Simulation summary

1. NiZnGa [P4_2/mmc]: PBEsol+DMFT electronic specific-heat coefficient γ 2.793 mJ/(mol K²)
2. ThCr2Si2-type LaCo2P2 [I4/mmm]: PBEsol+DMFT electronic specific-heat coefficient γ 24.650 mJ/(mol K²) [experiment: Sommerfeld coefficient 19 mJ/(mol K²) (single crystal, C/T vs T^2 plot)]
3. Co7Sn [Fm-3m], same cell size and shape as Rh7Sn: PBEsol+DMFT electronic specific-heat coefficient γ 266.64 mJ/(mol K²)
4. Ni4Pt4Cu [I4/mmm], +3% equibiaxial strain in (110): PBEsol+DMFT electronic specific-heat coefficient γ 83.907 mJ/(mol K²)
5. Co [Pm-3n]: PBEsol+DMFT electronic specific-heat coefficient γ 22.11 mJ/(mol K²) [experiment: Co (P63/mmc): Sommerfeld coefficient 4.74 mJ/(mol K²) (low-temperature calorimetry)]
6. Sc2CoAg [P4/mmm], under 6 GPa pressure: PBEsol+DMFT electronic specific-heat coefficient γ 11.168 mJ/(mol K²)
7. Sc3Ti3W2Zn4 [I4/mmm]: PBEsol+DMFT electronic specific-heat coefficient γ 36.41 mJ/(mol K²)
8. iron monoboride (FeB) [Cmcm], +2.4% equibiaxial strain in (001): PBEsol+DMFT electronic specific-heat coefficient γ 28.76 mJ/(mol K²) [experiment: unstrained FeB (Pnma): Sommerfeld coefficient 10.33 mJ/(mol K²)]
9. VHfS3Se [P3m1]: PBEsol+DMFT electronic specific-heat coefficient γ 30.132 mJ/(mol K²)
10. Co4CuAgAl2 [Cmmm], +1.5% biaxial strain in the (001) plane: PBEsol+DMFT electronic specific-heat coefficient γ 111.76 mJ/(mol K²)
11. niobium trialuminide (NbAl3) [Pm-3m]: PBEsol+DMFT electronic specific-heat coefficient γ 5.592 mJ/(mol K²)
12. TaRh [P4/mmm]: PBEsol+DMFT electronic specific-heat coefficient γ 3.578 mJ/(mol K²)